Calculated properties

Within DFT (r2SCAN), Ba3Al2Si2 (Immm) is found to have an electrical resistivity along the a axis at 300 K of 42 μΩ·cm, a ρ (I ∥ b) at 300 K of 110 μΩ·cm and an electrical resistivity along the c axis at 300 K of 950 μΩ·cm.
YMgAu2 (P4/mmm) was studied in DFT (r2SCAN), where its reflectance at a wavelength of 450 nm equals 47 %, its reflectance at a wavelength of 550 nm equals 73 %, its reflectance at a wavelength of 633 nm equals 79 % and its reflectance at a wavelength of 650 nm equals 79 %.
Within r2SCAN+U, EuCrO3 (Pnma) is found to have a Eu 5d partial density of states at the Fermi level per eV per Eu atom of 0.027, a Eu 4f partial density of states at the Fermi level per eV per Eu atom of 1.16, a Cr 3d partial density of states at the Fermi level per eV per Cr atom of 0.39 and an O 2p partial density of states at the Fermi level per eV per O atom of 0.14.
Sc5MgNi6 (Immm) was studied in DFT (r2SCAN), where its volume per atom equals 15.3 A^3/atom.
Bi2V3(PO4)6 (P1) was studied in r2SCAN+U, where its effective hole mass along a direction tilted 12° from the normal to the a–b plane equals 27 m₀ and its hole effective mass at 8° from the a* axis equals 48 m₀.
CoPt5Bi (P4/mmm) was studied in DFT (r2SCAN), where its (ρλ)_max (worst transport axis) equals 25.1 ×10⁻¹⁶ Ω m².
Within BLYP, Bi_Si in NiSi (Pmmn) (1/16 substitution) is found to have an electronic density of states near the Fermi level (within about 0.4 eV) of 0.356 states/eV per atom.
Nb6Hg2Ga2C3 (P-3m1) was studied in r2SCAN+rVV10, where its ρ equals 9.49 g/cm3, its energy above the lowest-energy combination of other phases equals 18 meV/atom, its crystal binding energy relative to isolated atoms equals 6.00 eV/atom and its electronic density of states at the Fermi level N(E_F) equals 0.37 per eV per atom.
Within DFT (PBEsol), Pb2VO4 (I4/mmm) (on the lattice of Ba2VO4) is found to have a lowest optical-branch frequency at the BZ center (negative for an imaginary mode) of -114.2 cm⁻¹.
Within r2SCAN + spin-orbit coupling, TiMn2AlC2 (P6_3/mmc) is found to have a magnetic anisotropy constant K of -0.71 MJ/m³ and an anisotropy energy E_ani of -0.14 meV per magnetic atom.
Within DFT (r2SCAN), Mg3Ag2In3 (R32) is found to have a real relative permittivity (n² − k²) at 633 nm of -22 and an ε″(633 nm) of 34.
PbDyAgCl6 (P-31c) was studied in r2SCAN+rVV10, where its in-plane (ab) electron effective mass equals 1.1 m₀ and its electron mass parallel to the c-axis equals 0.74 m₀.